Calculated properties

formula & space group & theory & phonon free energy F$_{ph}$(50 K) [meV per atom] & phonon free energy F$_{ph}$(100 K) [meV per atom] & phonon free energy F$_{ph}$(200 K) [meV per atom] & phonon free energy F$_{ph}$(298 K) [meV per atom] & phonon free energy F$_{ph}$(600 K) [meV per atom] & phonon free energy F$_{ph}$(1000 K) [meV per atom] \\
\hline
orthorhombic manganese(II) chromate & Cmcm & r²SCAN+U & 73 & 71 & 62 & 46 & -40 & -207 \\
MgO & R-3m & r2SCAN & 74 & 73 & 69 & 58 & -10 & -156 \\
rhombohedral caesium manganese chloride & R$\bar{3}$m & r²SCAN+U+rVV10 & 23 & 17 & -9 & -46 & -203 & -471 \\
trigonal AgAuF$_{6}$ & P312 & r2SCAN & 46 & 42 & 25 & -1 & -121 & -337 \\
orthorhombic HgCd$_{3}$S$_{4}$ & Pmn2$_{1}$ & r²SCAN+rVV10 & 30 & 23 & -1 & -36 & -185 & -442 \\
monoclinic AgZnAsS$_{3}$ & Cc & r2SCAN & 33 & 28 & 8 & -23 & -160 & -401 \\
orthorhombic dipotassium triselenide & Cmc2$_{1}$ & r²SCAN+rVV10 & 20 & 13 & -14 & -54 & -218 & -496 \\
CsCl-type MgRh & - & r2SCAN & 38 & 35 & 19 & -7 & -127 & -346 \\
orthorhombic ZnGaCrO$_{4}$ & Imma & r²SCAN+U & 72 & 71 & 64 & 51 & -25 & -180 \\
pyrochlore Ca$_{2}$Ru$_{2}$O$_{7}$ & - & r2SCAN & 64 & 63 & 55 & 39 & -47 & -216 \\
tetragonal zinc orthogermanate & P4$_{1}$22 & r2SCAN & 68 & 67 & 59 & 44 & -38 & -202 \\
Cu2ZnGeTeS3 & Cm & r2SCAN & 34 & 30 & 11 & -18 & -150 & -384 \\
Na3BaSr2Sb3 & Amm2 & r²SCAN+rVV10 & 20 & 14 & -13 & -52 & -215 & -491 \\
trigonal MgGeTeO$_{6}$ & P$\bar{3}$1c & r2SCAN & 79 & 79 & 73 & 61 & -10 & -157 \\
tetragonal Bi$_{2}$PdO$_{4}$ & P4/ncc & r2SCAN & 52 & 49 & 35 & 12 & -97 & -299 \\
triclinic AuSb$_{2}$H$_{4}$F$_{16}$ & P$\bar{1}$ & r²SCAN+rVV10 & 92 & 89 & 76 & 55 & -42 & -222 \\